Calculated properties

C₈H₁₈ClLiN₂O₄ (space group Fdd2, no. 43) by HSE06 -> theoretical band gap 6.18 eV